In4Se3 (indium selenide) (Pnnm) by r2SCAN meta-GGA -> volume of the conventional unit cell 800.6 Å³, number of formula units Z 4, volume per atom 28.59 Å³
Ge by RPBE -> volume of the conventional unit cell 196.6 Å³, number of atoms in the cell 8
wurtz-stannite CdCu2S4Si by r2SCAN meta-GGA -> volume of the conventional unit cell 305.3 Å³, number of atoms in the cell 16
NbON (Pca21) by r2SCAN meta-GGA -> volume of the conventional unit cell 125.8 Å³, number of formula units Z 4
Ga5N3As2 (C2) by r2SCAN meta-GGA -> volume of the conventional unit cell (20 atoms) 303.5 Å³
Nb-W compound Nb3W (P4/mmm) by SOGGA -> volume of the conventional unit cell (4 atoms) 67.23 Å³
La2Y3LuO9 (lanthanum yttrium lutetium oxide) (P3m1) by r2SCAN meta-GGA -> volume of the conventional unit cell (Z = 1) 215.4 Å³
Li3TaO4 (lithium tantalum oxide) (I-43m) by DFT (PBEsol) -> volume of the conventional unit cell 592.7 Å³, number of atoms in the cell 64
Al4In2PAs5 (Pm) by r2SCAN meta-GGA -> volume of the conventional unit cell (Z = 1) 289.7 Å³, volume per atom 24.14 Å³
MoVS4 (molybdenum vanadium sulfide) (P-6m2) by rev-vdW-DF2 -> volume of the conventional unit cell (Z = 1) 104.6 Å³
orthorhombic MnCoSi (Pnma) by r2SCAN meta-GGA -> volume of the conventional unit cell (12 atoms) 144.2 Å³, volume per atom 12.01 Å³
wurtzite SeZn (P6_3mc) by SevenNet-l3i5 (machine-learned potential) -> volume of the conventional unit cell (Z = 2) 94.90 Å³